Calculated properties

Formula & Space group & System & Functional & Result \\
\hline
La$_{2}$Ni$_{3}$PdSn$_{4}$ & P$\bar{4}$m2 & - & r2SCAN & ε$_{2}$ at 0.5 eV excluding the intraband (Drude) term 58; ε$_{2}$ at 0.75 eV excluding the intraband (Drude) term 31; ε$_{2}$ at 1 eV excluding the intraband (Drude) term 24; ε$_{2}$ at 1.25 eV excluding the intraband (Drude) term 17; ε$_{2}$ at 1.5 eV excluding the intraband (Drude) term 15; ε$_{2}$ at 2 eV excluding the intraband (Drude) term 14 \\
CaCrP$_{2}$O$_{7}$ (100) surface & P$\bar{1}$ & top layer O, then O, from the bulk band edges & r²SCAN+U & E$_{vac}$ − E$_{VBM}$ 5.75 eV \\
CsNa2Bi & P-3m1 & (10-11) surface, 8.9 Å film & HSE06 & theoretical direct band gap 0.488 eV \\
EuPtSn & Pnma & - & r2SCAN & shortest Pt–Sn bond length 2.73 Å; shortest Eu–Pt bond length 3.09 Å \\
GaSn$_{2}$Ge & I$\bar{4}$2d & - & r2SCAN & density of states at the Fermi energy 0.51 per eV per atom \\
GdAu$_{2}$(SO$_{4}$)$_{4}$ & C2/m & - & r2SCAN & magnetic moment per atom 0.35 μ_B/atom \\
SrCo$_{3}$(PO$_{4}$)$_{3}$ & Imma & T/K = 600 & r²SCAN+U & median heat-carrier MFP 18 nm; median phonon group velocity (heat-carrying modes) 3.2 km s⁻¹; thermal-conductivity-weighted median phonon lifetime 3.6 ps \\
AlBP$_{2}$ & R3m & +1% strain applied along the [0001] axis & r²SCANh & theoretical band gap 1.25 eV \\
Y$_{4}$RhPd$_{2}$ & R$\bar{3}$m & - & r2SCAN & plasma frequency ω$_{p}$ 3.82 eV; rms band velocity at the Fermi level 5.02 ×10⁵ m/s; product of electrical resistivity ρ and carrier mean free path λ 17.6 ×10⁻¹⁶ Ω m²; ω$_{p}$,min 3.58 eV; largest intraband plasma frequency 3.94 eV; ρλ along the most favorable axis 16.8 ×10⁻¹⁶ Ω m² \\
Y$_{2}$PdAg$_{3}$ & Pmm2 & - & r2SCAN & EFG tensor eigenvalue V$_{zz}$ for Pd 6.93 ×10²¹ V/m²; EFG asymmetry parameter η at the Pd site 0.65; magnitude of C$_{Q}$(Pd) 111 MHz; position of the highest-frequency peak in the palladium NQR spectrum 31.0 MHz \\
ZnCrN$_{2}$ & Pna2$_{1}$ & - & HSE06 & ε$_{inf}$ 10.9; refractive index n 3.31; optical birefringence 0.458; reflectivity below the band gap 0.287; optical polarizability 8.25 Å³ per formula unit \\
Ti$_{5}$Ta$_{2}$Nb$_{5}$ (20$\bar{1}$) surface & C2/m & - & r2SCAN & specific surface energy 2.24 J/m2 \\